DFT results

Calculations on AgZnInSe3 (C222_1, No. 20) with DFT-HSE06 yield a volume of the conventional unit cell (24 atoms) of 634.1 Å³.
With DFT-PBEsol, we obtain for Hf4CN3 (Pmmm, No. 47) a conventional cell volume of 92.96 Å³ and a number of formula units Z of 1.
Calculations on In4NAs2Sb (P-4m2, No. 115) with MACE-MPA-0 (machine-learned potential) yield a unit-cell volume (8 atoms) of 214.7 Å³.
With DFT-r2SCAN, we obtain for La2Ni4GaSb3 (P-4m2, No. 115) a cell volume (Z = 1) of 193.6 Å³.
With DFT-r2SCAN, we obtain for GeNb4Te8 (Imm2, No. 44) a unit-cell volume (26 atoms) of 717.3 Å³.
Calculations on Ta3Mo2 (I4/mmm, No. 139) with DFT-r2SCAN yield a unit-cell volume of 169.0 Å³ and a number of formula units Z of 2.
With DFT-PBEsol, we obtain for Sc2HfTe4 (Cmmm, No. 65) a unit cell volume (14 atoms) of 373.4 Å³ and a volume per atom of 26.68 Å³.
Calculations on Ge4Si5O18 (C2, No. 5) with DFT-r2SCAN yield a cell volume of 702.0 Å³ and a number of formula units Z of 2.
With DFT-PBE, we obtain for TiBrCl (P4/nmm, No. 129) a unit cell volume of 135.6 Å³, a number of formula units Z of 2 and a volume per atom of 22.60 Å³.
With DFT-r2SCAN, we obtain for Mg4HfPt15 (P4/mmm, No. 123) a unit-cell volume (Z = 1) of 306.8 Å³.
Calculations on Ba3PCl3 (Pm-3m, No. 221) with r²SCAN+rVV10 yield a volume of the conventional unit cell of 257.2 Å³ and a number of formula units Z of 1.
Calculations on Y3Cu4Zn2 (C2/m, No. 12) with PET-MAD-S 1.6 (machine-learned potential) yield a conventional cell volume (Z = 2) of 336.2 Å³.
With GFN1-xTB (tight binding), we obtain for HfSi5N8 (I-4, No. 82) a cell volume V of 309.0 Å³, a number of atoms in the cell of 28 and a volume per atom of 11.03 Å³.
Calculations on rutile TiO2 (P42/mnm) with PBEsol+U yield a cell volume of 63.26 Å³, a number of atoms in the cell of 6 and a volume per atom of 10.54 Å³.
With DFT-r2SCAN, we obtain for Cu4MnSe4 (P-43m, No. 215) a unit cell volume (9 atoms) of 174.6 Å³.
Calculations on Ti3MoC3N (R3m, No. 160) with DFT-r2SCAN yield a conventional cell volume (hexagonal axes, 24 atoms) of 239.9 Å³.